Computed values

hybrid DFT (HSE06) predicts that Co4 Pt1 Si5 in P4/m (remark: doubtful) has a unit cell volume (Z = 1) of 112.4 Å³ and a volume per atom of 11.24 Å³.
GFN1-xTB (tight binding) predicts that ordered Si0.5Ge0.25Sn0.25 in P3m1 has a unit cell volume of 98.20 Å³, a number of atoms in the cell of 4 and a volume per atom of 24.55 Å³.
DFT (r2SCAN) gives Ge2 Rh1 in Fm-3m a unit cell volume (12 atoms) of 203.8 Å³ and a volume per atom of 16.98 Å³.
hybrid DFT (HSE06) gives Ba12HgPt5O18 in P-1 a unit cell volume of 641.2 Å³ and a number of formula units Z of 1.
DFT-PBEsol gives CoPd2Si6 in Immm a unit cell volume of 261.6 Å³, a number of atoms in the cell of 18 and a volume per atom of 14.53 Å³.
rev-vdW-DF2 predicts that Ge2O3H2 in R-3 has a unit cell volume (hexagonal axes) of 1137 Å³ and a number of atoms in the cell of 84.
r²SCAN+SOC gives Be1 Cu1 Ga1 Te3 in Cm a unit cell volume (12 atoms) of 308.5 Å³.
SevenNet-0 (machine-learned potential) predicts that Ca3In2As4 in Pnnm has a unit cell volume of 475.8 Å³ and a number of formula units Z of 2.
HISS predicts that ordered Mg0.25Hg0.75S in P-43m has a unit cell volume (8 atoms) of 197.2 Å³.
SevenNet-l3i5 (machine-learned potential) predicts that Au7 Zn2 in P-31m has a unit cell volume (9 atoms) of 156.9 Å³.
DFT-PBEsol predicts that Nb1 Pd2 Pt1 in I4/mmm has a unit cell volume of 120.9 Å³ and a number of formula units Z of 2.
PET-OMAD-S (machine-learned potential) predicts that Ge1 La3 S2 in Immm has a unit cell volume (Z = 2) of 317.8 Å³.
r²SCAN+rVV10 predicts that Ge1 Mn7 N2 in P4/mmm has a unit cell volume of 125.1 Å³, a number of formula units Z of 1 and a volume per atom of 12.51 Å³.
hybrid DFT (HSE06) gives CuAg3Al4O8 in R-3m a unit cell volume (hexagonal axes, 48 atoms) of 516.6 Å³.
r²SCAN+rVV10 predicts that As18 H16 S22 in P1 has a unit cell volume of 1170 Å³ and a number of atoms in the cell of 56.
hybrid DFT (HSE06) predicts that Ba2 O6 Se1 Zn1 in Fm-3m has a unit cell volume (40 atoms) of 504.1 Å³.
DFT-PBEsol gives Cd4 O5 Sr1 in C2/m a unit cell volume (Z = 2) of 274.3 Å³.
SevenNet-l3i5 (machine-learned potential) predicts that Al3 Ga1 S4 Se4 Zn2 in P222 has a unit cell volume of 320.5 Å³ and a number of atoms in the cell of 14.
DFT-PBEsol gives Al4 Mo1 in Immm (remark: doubtful) a unit cell volume (10 atoms) of 175.5 Å³.
DFT-PBEsol gives K1 O4 S1 in P-1 a unit cell volume of 188.4 Å³ and a number of atoms in the cell of 12.
r²SCAN+SOC predicts that Ca1 In5 Pt1 in P4/mmm has a unit cell volume (7 atoms) of 165.8 Å³.
DFT-PBEsol predicts that Be2 S7 Zn5 in R3m has a unit cell volume (hexagonal axes) of 747.9 Å³ and a number of atoms in the cell of 42.
TM gives Ag1 Hf1 Mg4 in P4/mmm a unit cell volume of 121.1 Å³, a number of atoms in the cell of 6 and a volume per atom of 20.18 Å³.
DFT (r2SCAN) gives Ba1 Bi1 Ca1 O6 Sc1 in F-43m a unit cell volume of 566.8 Å³ and a number of atoms in the cell of 40.